r2SCAN+rVV10 gives Y6Ge2AsSe3 in C2/m a ρλ along the worst axis of 47.2 ×10⁻¹⁶ Ω m².
r²SCAN predicts that LaCoZn in P-62m has a ρλ along the worst axis of 32.5 ×10⁻¹⁶ Ω m².
r²SCAN gives Y2Rh12Si7 in P-3 a ρλ along the worst axis of 36.5 ×10⁻¹⁶ Ω m².
r²SCAN gives Zn₂CuPd₃ in P4/mmm, No. 123 a ρλ along the worst axis of 13.9 ×10⁻¹⁶ Ω m².
r2SCAN+rVV10 gives CoLa₄N in C2/m, No. 12 a ρλ along the worst axis of 36.6 ×10⁻¹⁶ Ω m² and a charge-current spin polarization Pj of -4 %.
r²SCAN predicts that Ti₂ScN in Cmmm, No. 65 has a ρλ along the worst axis of 13.6 ×10⁻¹⁶ Ω m².
r²SCAN predicts that Ca4PtAu2 in R-3m has a ρλ along the worst axis of 23.0 ×10⁻¹⁶ Ω m².
r²SCAN predicts that CuFe₄Ti₅ in P4/mmm, No. 123 has a ρλ along the worst axis of 23.6 ×10⁻¹⁶ Ω m² and a charge-current spin polarization Pj of 41 %.
r²SCAN predicts that PtPdRh₆ in P4/mmm, No. 123 has a ρλ along the worst axis of 4.46 ×10⁻¹⁶ Ω m².
r²SCAN gives IrRhFeW in I4̄m2, No. 119 a ρλ along the worst axis of 9.42 ×10⁻¹⁶ Ω m² and a charge-current spin polarization Pj of 0.0 %.
r²SCAN predicts that PbHgYb in P6₃/mmc, No. 194 has a ρλ along the worst axis of 13.3 ×10⁻¹⁶ Ω m².
r²SCAN gives Ta₄GeC₂ in Cmcm, No. 63 a ρλ along the worst axis of 23.9 ×10⁻¹⁶ Ω m².
r²SCAN predicts that IrSc₄Te in Pnma, No. 62 has a ρλ along the worst axis of 69.9 ×10⁻¹⁶ Ω m².
r²SCAN gives TiNbWZn in P4mm a ρλ along the worst axis of 15.1 ×10⁻¹⁶ Ω m².
r²SCAN gives AuSr₂Ge₂Si in Fmmm, No. 69 a ρλ along the worst axis of 133 ×10⁻¹⁶ Ω m².
r2SCAN+rVV10 gives Bi₂ZnSr in Pnma, No. 62 a ρλ along the worst axis of 349 ×10⁻¹⁶ Ω m².
r²SCAN gives Pd₅NbTi₆ in Immm, No. 71 a ρλ along the worst axis of 19.2 ×10⁻¹⁶ Ω m².
r²SCAN predicts that Ru₅VZr₂B₂ in P4/mbm, No. 127 has a ρλ along the worst axis of 26.4 ×10⁻¹⁶ Ω m².
r²SCAN predicts that SnAg₂Ca₃ in P4/mmm, No. 123 has a ρλ along the worst axis of 30.9 ×10⁻¹⁶ Ω m².
r²SCAN predicts that La5FePb3 in P63/mcm has a ρλ along the worst axis of 111 ×10⁻¹⁶ Ω m² and a charge-current spin polarization Pj of -66 %.
r²SCAN gives Ni₂La in P6/mmm, No. 191 a ρλ along the worst axis of 24.4 ×10⁻¹⁶ Ω m².
r²SCAN predicts that SnCu₅As in P4/mmm, No. 123 has a ρλ along the worst axis of 13.4 ×10⁻¹⁶ Ω m².
r²SCAN gives Al₄Au₂La in Pnma, No. 62 a ρλ along the worst axis of 64.3 ×10⁻¹⁶ Ω m².
r²SCAN gives Zn₁₂Mg₅La₂ in R3̄m, No. 166 a ρλ along the worst axis of 22.7 ×10⁻¹⁶ Ω m².